DFT results

Crystal, Space group, Theory, Unit-cell volume [Å³], Number of atoms in the cell
Y8NiIn3, "P63mc, hexagonal", DFT-PBE, 661.7, 24